rhombohedral Ba₂EuTaO₆ (#148) / r²SCAN / total magnetic moment per formula unit: 0.00 μB
tetragonal Hf₅Pd₃ (#123) / r²SCAN / magnetic moment per formula unit: 0.00 μB
B1 sodium chloride / r²SCAN+rVV10 / net magnetic moment: 0.00 μB per formula unit
rhombohedral Rh₇Ga₂As₃ (#166) / r²SCAN+rVV10 / magnetic moment per formula unit: 0.00 μB
rhombohedral GdInSe₂ (#166) / r²SCAN+rVV10 / total spin moment per formula unit: 0.00 μB
tetragonal Cu₃Hg₃Be₃Al₂BTe₁₂ (#82) / r²SCAN / total spin moment: 0.00 μB per formula unit
triclinic manganese(IV) oxyhydroxide (MnO(OH)₂) (#1) / r²SCAN+rVV10 / total spin moment: 0.00 μB per formula unit
orthorhombic Fe₅Pt₄Ni (#47) / HSE / total magnetic moment per formula unit: 18.53 μB
orthorhombic GaAlO₃ (#33) / HSE / total magnetic moment: 0.00 μB/formula unit
cubic Fe₆HgO₈ (#225) / r²SCAN (remark: another spin order may be lower) / total spin moment: 22.01 μB per formula unit
tetragonal Sc₂CrN₃ (#139) / r²SCAN (remark: not the ground state) / total spin moment: 2.99 μB/formula unit
FeB-type lanthanum monosilicide / SCAN / magnetic moment: 0.3 μB/formula unit